First-principles data

Crystal	Symmetry	Functional	Result
DyAlB2O6	No. 5	r²SCAN+rVV10	volume of the conventional unit cell 204.8 Å³; number of atoms in the cell 20
La-Ni-Cu compound LaNi2Cu2	No. 139	r2SCAN	unit cell volume (Z = 2) 158.6 Å³; volume per atom 15.86 Å³
TbFeIn2Al2	Cmcm	PBE	cell volume 477.8 Å³; number of formula units Z 4
Zr-Ni-In compound Zr2NiIn8	No. 123	r2SCAN	volume of the unit cell 236.7 Å³; number of atoms in the cell 11
SnGe4Te5	I4/m	r²SCAN+rVV10	volume of the unit cell 545.2 Å³; number of formula units Z 2
gadolinium copper hafnium oxide (Gd7Cu16HfO32)	No. 1	r²SCAN+U	conventional cell volume (56 atoms) 616.6 Å³
MoFe3Au3ZnSn	P4mm	r2SCAN	volume of the conventional unit cell 1161 Å³; number of atoms in the cell 72
Hf-Pd-Al compound HfPdAl	No. 194	r2SCAN	unit cell volume (6 atoms) 101.9 Å³
V-Ir-Rh compound VIr2Rh	No. 123	optB88-vdW	unit cell volume (Z = 1) 55.99 Å³; volume per atom 14.00 Å³
Au-Ag-In-Ga compound Au8Ag2InGa	No. 10	PET-MAD-S 1.6 (machine-learned potential)	cell volume 213.7 Å³; number of formula units Z 1; volume per atom 17.80 Å³
C4H10N4S2	No. 14	SevenNet-0+D3(BJ) (machine-learned potential)	cell volume (Z = 2) 380.0 Å³
strontium copper nickel fluoride (SrCu2Ni2F12)	No. 201	r²SCAN+U	unit cell volume (34 atoms) 437.9 Å³; volume per atom 12.88 Å³
tantalum niobium sulfide (TaNb3S8)	No. 12	rVV10	unit cell volume 477.8 Å³; number of formula units Z 2
barium palladium oxide (Ba9Pd6O2)	No. 148	PBEsol	unit cell volume (hexagonal axes) 1489 Å³; number of atoms in the cell 51
lead titanium tantalum oxide (Pb2TiTaO6)	No. 123	MACE-MPA-0 (machine-learned potential)	cell volume V 132.7 Å³; number of formula units Z 1
C6H8N3O5Re	P-1	rVV10	volume of the unit cell (46 atoms) 465.8 Å³; volume per atom 10.13 Å³
Cd3Pb3S2Se4	P3m1	SevenNet-0 (machine-learned potential)	unit-cell volume 396.7 Å³; number of formula units Z 1; volume per atom 33.06 Å³
K2Co3V2O8(OH)2	C2/m	r²SCAN+U	volume of the unit cell (Z = 2) 457.9 Å³
C54 TiSi2	No. 70	WC	unit cell volume 333.7 Å³; number of formula units Z 8; volume per atom 13.91 Å³
AuCuGa2O4	P-6m2	PBEsol	cell volume V (Z = 1) 91.45 Å³
4H-RuBaO3	No. 194	PBE	unit cell volume 276.8 Å³; number of formula units Z 4
hafnium gallium nitride (Hf2Ga2N)	No. 143	r2SCAN	unit cell volume (45 atoms) 678.1 Å³
Ta-V-Fe-Al compound Ta2VFe4Al	No. 123	r2SCAN	volume of the conventional unit cell 104.9 Å³; number of formula units Z 1
lithium cadmium gallium telluride (LiCd2GaTe4)	No. 121	PBEsol	volume of the unit cell (Z = 2) 508.1 Å³; volume per atom 31.75 Å³